Compound  Symmetry  Case  experiment  Method  ΔHf [eV/atom]
HgLi2SiSe4  I-42m  -  -  MACE-MPA-0 (machine-learned potential)  -0.72
RhMoNbTa  P4mm  -  -  PET-OMat-S (machine-learned potential)  -0.28
Rh6CaSiP3  P-6m2  -  -  r2SCAN  -0.96
AuAsS  P2_1/c  -  -  vdW-DF3-opt2  0.09
Cd5TeS4  I-4  -  -  r2SCAN  -0.74
Pt3MoSi4  Pnma  -  -  PBEsol  -0.71
Zn3LaAs3  Ama2  -  -  r2SCAN  -0.71
Bi2Sr2S7  Imma  -  -  SevenNet-0 (machine-learned potential)  -0.75
SnTi3Ca24O32  Pm-3m  -  -  r2SCANh  -3.21
alpha-Bi2O5Se  -  -  formation enthalpy -902.5 kJ/mol (298.15 K, determinations scatter widely, none recommended, solution calorimetry)  HSE06  -1.06
Fr4ZnP2  R-3m  -  -  r2SCAN  -0.45
IrMnV2  F-43m  -  -  r2SCAN  -0.50
orthorhombic SiP  -  -  formation enthalpy -15 kcal/mol  r2SCAN0  -0.20
InSc3S  Pm-3m  -  -  r2SCAN  -1.03
CaPt2Zn3  P6/mmm  -  -  r2SCAN  -0.70
ScHf2Mn9  P1  -  -  r2SCAN  -0.08
Ca2RhIr3Si4  P-4m2  -  -  r2SCAN  -0.98
Cu4Pt3Pd3  P2/m  periodic 1/1 multilayer  -  PBEsol  -0.05
TiHf2N3  I4/mmm  -  -  vdW-DF-cx  -2.19
La3Ag4Si4  Immm  -  -  r2SCAN  -0.55
CsLiBaBr4  P21/m  -  -  r2SCAN+rVV10  -2.16
RhNiCdF6  P-31c  -  -  r2SCAN+U  -2.02
NaSb2Te4  R-3m  -  -  r2SCAN+rVV10  -0.32
IrInCoS4  I-42d  -  -  r2SCAN+rVV10  -0.59